Computed values

- lanthanum fluoride sulfide (LaSF) (space group P6_3/mmc, no. 194): r2SCAN meta-GGA mean Bader atomic volume of lanthanum 20.3 Å³, mean Bader atomic volume of sulfur 35.3 Å³, mean Bader atomic volume of fluorine 14.9 Å³
- K2O8P2Pt (space group P-3, no. 147): r2SCAN meta-GGA mean Bader atomic volume of potassium 19.5 Å³, mean Bader atomic volume of platinum 12.1 Å³, mean Bader atomic volume of phosphorus 2.9 Å³, mean Bader atomic volume of oxygen 14.9 Å³
- AuIn (space group P6_3/mmc, no. 194): r2SCAN meta-GGA mean Bader atomic volume of gold 24.5 Å³, mean Bader atomic volume of indium 20.2 Å³
- MnZn5 (space group Cm, no. 8): r2SCAN meta-GGA mean Bader atomic volume of manganese 13.1 Å³, mean Bader atomic volume of zinc 14.3 Å³
- Ge13PPtSi17 (space group P1, no. 1): r2SCAN meta-GGA mean Bader atomic volume of platinum 28.2 Å³, mean Bader atomic volume of germanium 22.4 Å³, mean Bader atomic volume of silicon 19.4 Å³, mean Bader atomic volume of phosphorus 22.6 Å³
- Hg19Rb5 (space group I4/m, no. 87): r2SCAN meta-GGA mean Bader atomic volume of rubidium 28.6 Å³, mean Bader atomic volume of mercury 32.2 Å³
- LaNbSi (space group P4/nmm, no. 129): r2SCAN meta-GGA mean Bader atomic volume of lanthanum 26.3 Å³, mean Bader atomic volume of niobium 17.8 Å³, mean Bader atomic volume of silicon 26.1 Å³
- Li7O6Pu (space group R3, no. 146): r2SCAN+U mean Bader atomic volume of lithium 3.0 Å³, mean Bader atomic volume of plutonium 14.8 Å³, mean Bader atomic volume of oxygen 17.4 Å³
- LaCeGeSi (space group Amm2): r2SCAN meta-GGA mean Bader atomic volume of lanthanum 24.0 Å³, mean Bader atomic volume of cerium 24.6 Å³, mean Bader atomic volume of germanium 27.3 Å³, mean Bader atomic volume of silicon 26.6 Å³
- Ag2Br8Pb3 (space group C2/m, no. 12): r2SCAN+rVV10 mean Bader atomic volume of silver 22.4 Å³, mean Bader atomic volume of lead 25.4 Å³, mean Bader atomic volume of bromine 37.5 Å³
- BiCa2O6Y (space group R-3, no. 148): r2SCAN meta-GGA mean Bader atomic volume of calcium 12.6 Å³, mean Bader atomic volume of yttrium 12.4 Å³, mean Bader atomic volume of bismuth 12.3 Å³, mean Bader atomic volume of oxygen 15.5 Å³
- Se3Sr (space group Aea2, no. 41): r2SCAN+rVV10 mean Bader atomic volume of strontium 19.7 Å³, mean Bader atomic volume of selenium 31.2 Å³
- C10H8O4 (space group C2/c, no. 15): r2SCAN+rVV10 mean Bader atomic volume of carbon 8.2 Å³, mean Bader atomic volume of hydrogen 4.8 Å³, mean Bader atomic volume of oxygen 16.6 Å³
- BiCa3Na2O6 (space group C2/m, no. 12): r2SCAN meta-GGA mean Bader atomic volume of sodium 8.0 Å³, mean Bader atomic volume of calcium 11.6 Å³, mean Bader atomic volume of bismuth 16.4 Å³, mean Bader atomic volume of oxygen 16.0 Å³
- Al6CoPd3 (space group P3m1, no. 156): r2SCAN meta-GGA mean Bader atomic volume of cobalt 23.6 Å³, mean Bader atomic volume of palladium 27.3 Å³, mean Bader atomic volume of aluminum 7.8 Å³
- Ag3La (space group Pmmn, no. 59): r2SCAN meta-GGA mean Bader atomic volume of lanthanum 22.9 Å³, mean Bader atomic volume of silver 22.8 Å³
- Mo4Na4O16Th (space group I4_1/a, no. 88): r2SCAN meta-GGA mean Bader atomic volume of sodium 8.8 Å³, mean Bader atomic volume of thorium 16.8 Å³, mean Bader atomic volume of molybdenum 10.5 Å³, mean Bader atomic volume of oxygen 16.7 Å³
- Sc3Co4Al (space group Pmmm): r2SCAN meta-GGA mean Bader atomic volume of scandium 10.3 Å³, mean Bader atomic volume of cobalt 18.9 Å³, mean Bader atomic volume of aluminum 8.8 Å³
- InLa2O6Pd (space group P2_1/c, no. 14): r2SCAN meta-GGA mean Bader atomic volume of lanthanum 17.9 Å³, mean Bader atomic volume of palladium 12.4 Å³, mean Bader atomic volume of indium 11.3 Å³, mean Bader atomic volume of oxygen 12.8 Å³
- 2H-molybdenum sulfoselenide: r2SCAN+rVV10 mean Bader atomic volume of molybdenum 13.1 Å³, mean Bader atomic volume of selenium 23.2 Å³, mean Bader atomic volume of sulfur 21.6 Å³
- Mg7Rh3 (space group C2/m, no. 12): r2SCAN meta-GGA mean Bader atomic volume of magnesium 6.7 Å³, mean Bader atomic volume of rhodium 41.3 Å³
- B2Ir3Tb (space group P6/mmm, no. 191): r2SCAN meta-GGA mean Bader atomic volume of terbium 14.8 Å³, mean Bader atomic volume of iridium 17.2 Å³, mean Bader atomic volume of boron 7.0 Å³
- AlCu8Zn2 (space group C2/m, no. 12): r2SCAN meta-GGA mean Bader atomic volume of copper 12.7 Å³, mean Bader atomic volume of zinc 11.9 Å³, mean Bader atomic volume of aluminum 7.1 Å³
- Cd3RhY10 (space group P6_3/mmc, no. 194): r2SCAN meta-GGA mean Bader atomic volume of rhodium 37.5 Å³, mean Bader atomic volume of cadmium 39.0 Å³